First-principles data

- NbIn31Te16Se32 [Cm]: r2SCAN+rVV10 cell volume V (Z = 2) 5414 Å³
- HfYSb [I4/mmm]: r2SCAN+rVV10 cell volume V 296.6 Å³, number of atoms in the cell 12
- Ga4Sb3As [P-43m]: LDA cell volume V 210.9 Å³, number of formula units Z 1, volume per atom 26.37 Å³
- HfNbCS [P-6m2]: r2SCAN cell volume V 114.2 Å³, number of atoms in the cell 8
- PdMgSe2 [P42/mmc]: r2SCAN cell volume V 193.8 Å³, number of atoms in the cell 8
- AgNi2Co [R-3m]: HSE06 (remark: doubtful: the cells may be in different spin or electronic states, so their differences needn't come from the stated change) cell volume V (hexagonal axes) 166.4 Å³, number of atoms in the cell 12
- Sr3Zn2Sb4 [C2/m]: r2SCAN+rVV10 cell volume V (Z = 2) 533.0 Å³
- W2Sr3O9 [R-3m]: LDA cell volume V (hexagonal axes, 42 atoms) 516.7 Å³
- La3GeS2 [C2/c]: PET-OMAD-S (machine-learned potential) cell volume V (Z = 4) 635.9 Å³, volume per atom 26.50 Å³
- IrTi3 [Immm]: r2SCAN+D3(BJ)-ATM cell volume V (8 atoms) 123.4 Å³
- Heusler InAu2Tm [Fm-3m]: PBEsol cell volume V 325.4 Å³, number of atoms in the cell 16
- CuAg2SbO4 [P1]: r2SCAN cell volume V (Z = 1) 116.1 Å³
- Al2FeSr [Cmcm]: HSE06 (remark: not the ground state; doubtful) cell volume V (Z = 4) 366.3 Å³
- CaPd8Pt4 [I4/mmm]: r2SCAN cell volume V 430.8 Å³, number of atoms in the cell 26
- Cu2ZnMnIn2O6 [Pc]: r2SCAN+U cell volume V 319.2 Å³, number of atoms in the cell 24
- Ag6BiF12 [P-1]: r2SCAN cell volume V (Z = 2) 583.3 Å³
- ZnNaP [F-43m]: PET-OMat-S (machine-learned potential) cell volume V 232.0 Å³, number of formula units Z 4, volume per atom 19.33 Å³
- MgAl2O4 spinel [Fd-3m]: HSE06 cell volume V (56 atoms) 527.3 Å³, volume per atom 9.416 Å³
- Y4CPb2 [I4/mmm]: r2SCAN cell volume V (14 atoms) 371.8 Å³, volume per atom 26.55 Å³
- LaYAl2O6 [R32]: MACE-MPA-0+D3(BJ) (machine-learned potential) cell volume V (hexagonal axes) 317.8 Å³, number of atoms in the cell 30
- Rh2Mg2P [P4/mbm]: r2SCAN cell volume V 157.2 Å³, number of atoms in the cell 10
- SrC2 [C2/m]: PBEsol cell volume V 225.5 Å³, number of formula units Z 4
- TaTe2 [P21/m]: r2SCAN+D4 cell volume V 164.0 Å³, number of formula units Z 2
- Ge3C [P-4m2]: GFN1-xTB (tight binding) cell volume V 73.11 Å³, number of atoms in the cell 4, volume per atom 18.28 Å³